Calculated properties

HfSiS/MoSe₂ monolayer junction by r2SCAN+rVV10 → unrelaxed work of separation 0.304 J/m², spacing 3.40 Å, work function of the contact 4.70 eV, change of vacuum level on adding the sheet 0.0779 eV
CuInGeSe4 (I-4) by HSE06 with independent particles → electronic permittivity by independent particles on HSE06's bands 7.27, absorption coefficient at 248 nm on HSE06's bands 64.96 per μm
Mn2RhAuN (P4/mmm) by r²SCAN → mean interband ε2 from 800 to 2500 nm 23
ScSe₂ (P4/nmm, no. 129) by GGA-PBEsol → volume 20 Å³ per atom
BaAg₅Al₇ (Imm2, no. 44) by r²SCAN → elastic constant (C44) 35.1 GPa, elastic constant (C55) 46.7 GPa, elastic constant (C66) 50.3 GPa
Zn5Ga12O2N14 (Pnnm), (031) surface by r²SCAN → surface energy 1.4 J/m²
SrIn₃ (P6₃/mmc, no. 194) by r²SCAN → mean phonon frequency (Sr) 98 cm-1, mean phonon frequency (In) 77 cm-1
InGa₃Bi (C2/m, no. 12) by r²SCAN → colour CIELAB (L*) 93, colour CIELAB (a*) 0.00, colour CIELAB (b*) 0.00, colour CIELAB (C*) 0.00
Fr2NaInBr6 (Fm-3m) by r2SCAN+rVV10 → mean Bader basin volume (Fr) 43.1 Å³, mean Bader basin volume (Na) 9.2 Å³, mean Bader basin volume (In) 14.8 Å³, mean Bader basin volume (Br) 38.7 Å³
Mo3N2 (R-3c) by r²SCAN → reflectance (450 nm) 53 %, reflectance (550 nm) 57 %, reflectance (633 nm) 58 %, reflectance (650 nm) 58 %
CrF2 (P21/c), at 300 K by r2SCAN+U → lattice thermal conductivity (a) 4.0 W/(m K), lattice thermal conductivity (b) 4.5 W/(m K), lattice thermal conductivity (c) 8.9 W/(m K)
La₁₁Ni₄Sn₆ (C2/m, no. 12) by r²SCAN → volume 30 Å³ per atom
Li₄Ta₃NbO₁₂ (R3, no. 146), N substituting for O (NO), site 9b at 0.05 0.34 0.61 by r2SCAN with HSE06 band edges → unpaired electrons (charge +3) 0.00, unpaired electrons (charge +2) 1, unpaired electrons (charge +1) 0.00, unpaired electrons (charge -1) 0.00
amorphous Ga78Si22 oxide by r2SCAN+rVV10 (remark: a learned potential made the glass) → density 4.347 g/cm³, Young's modulus 88.905 GPa, mean coordination of the cations 4.398, mean bond length 1.835 Å, formation energy -2.205 eV/atom
Sr3Ni2 (Cmmm) by r²SCAN → volume 32 Å³ per atom
MgMnSnCl₆ (P3̄1c, no. 163) by r2SCAN+U+rVV10 → electron density of states mass 2.0 m_e, effective density of conduction states at 300 K 7e+19 per cm³, distance to the next conduction band of its spin 0.10 eV, hole mass 1.1 m_e, hole density of states mass 1.7 m_e, effective density of valence states at 300 K 5.5e+19 per cm³